Simulation summary

r2SCAN+rVV10 predicts that Ta₂O₅–SiO₂ glass (81.8 mol% Ta₂O₅, 18.2 mol% SiO₂) (remark: a learned potential made the glass; this method failed its lab check; its conductivities tend to be low) has a κAF at 100 K of 0.357 W/m-K, a κAF at 150 K of 0.473 W/m-K, a κAF at 200 K of 0.555 W/m-K, a κAF at 250 K of 0.616 W/m-K, a κAF at 400 K of 0.723 W/m-K and a κAF at 500 K of 0.760 W/m-K. r2SCAN+rVV10 gives Si₆₇H₂₀N₇C₆ glass (mass density 2.205 g cm⁻³) (remark: a learned potential made the glass; the alloy has partly unmixed; this method failed its lab check; its conductivities tend to be low) a κAF at 100 K of 0.366 W/m-K, a κAF at 150 K of 0.482 W/m-K, a κAF at 200 K of 0.549 W/m-K, a κAF at 250 K of 0.590 W/m-K, a κAF at 400 K of 0.644 W/m-K and a κAF at 500 K of 0.659 W/m-K. r2SCAN+rVV10 predicts that (Al₂O₃)₀.₃₀₇(HfO₂)₀.₄₇₁(WO₃)₀.₂₂₂ glass (remark: a learned potential made the glass; this method failed its lab check; its conductivities tend to be low) has a κAF at 600 K of 0.932 W/m-K. r2SCAN+rVV10 predicts that amorphous Zn62Al38 oxide (remark: a learned potential made the glass; this method failed its lab check; its conductivities tend to be low) has a κAF at 600 K of 0.911 W/m-K. r2SCAN+rVV10 gives amorphous Si62Al38 oxynitride with 62% N (remark: a learned potential made the glass; this method failed its lab check; its conductivities tend to be low) a κAF at 100 K of 0.508 W/m-K, a κAF at 150 K of 0.805 W/m-K, a κAF at 200 K of 1.03 W/m-K, a κAF at 250 K of 1.20 W/m-K, a κAF at 400 K of 1.49 W/m-K and a κAF at 500 K of 1.59 W/m-K. r2SCAN+rVV10 predicts that amorphous Sb23As7Ge7Te63 (remark: a learned potential made the glass; this method failed its lab check; its conductivities tend to be low) has a κAF at 100 K of 0.141 W/m-K, a κAF at 150 K of 0.147 W/m-K, a κAF at 200 K of 0.149 W/m-K, a κAF at 250 K of 0.150 W/m-K, a κAF at 400 K of 0.151 W/m-K and a κAF at 500 K of 0.151 W/m-K. r2SCAN+rVV10 gives H₄₈Si₃₀N₂₂ glass (mass density 2.353 g cm⁻³) (remark: a learned potential made the glass; the glass is under strong stress; this method failed its lab check; its conductivities tend to be low) a κAF at 100 K of 0.394 W/m-K, a κAF at 150 K of 0.563 W/m-K, a κAF at 200 K of 0.692 W/m-K, a κAF at 250 K of 0.797 W/m-K, a κAF at 400 K of 1.01 W/m-K and a κAF at 500 K of 1.10 W/m-K. r2SCAN+rVV10 gives (Ta₂O₅)₀.₄₄₉(SiO₂)₀.₅₅₁ glass (remark: a learned potential made the glass; this method failed its lab check; its conductivities tend to be low) a κAF at 100 K of 0.343 W/m-K, a κAF at 150 K of 0.456 W/m-K, a κAF at 200 K of 0.534 W/m-K, a κAF at 250 K of 0.593 W/m-K, a κAF at 400 K of 0.702 W/m-K and a κAF at 500 K of 0.742 W/m-K.